Simulation summary

Formula & Symmetry & Theory & Permittivity at 633 nm (ε1) & Permittivity at 633 nm (ε2) \\
\hline
TiNbC & No. 156 & DFT-r2SCAN & 5.6 & 22 \\
Pd6Cu2Ge & C2/m & DFT-r2SCAN & -13 & 20 \\
La4SnAsS2 & No. 10 & r²SCAN+rVV10 & 5.3 & 7.5 \\
Pd5PtZn6 & No. 71 & DFT-r2SCAN & -6.8 & 9.2 \\
CaTiAs2 & No. 166 & DFT-r2SCAN & 3.1 & 8.5 \\
MgCd & Pmma & DFT-r2SCAN & -36 & 24 \\
SrCaAgGa & Amm2 & DFT-r2SCAN & -8.9 & 9.0 \\
BaScMg2 & P4/mmm & DFT-r2SCAN & -4.6 & 13 \\